Calculated properties

Compound & Symmetry & Method & Total spin moment [μB/formula unit] \\
\hline
Mn3Co4Ga & P4/mmm & BLYP & 12.14 \\
CdMnP & No. 129 & SOGGA & 0.40 \\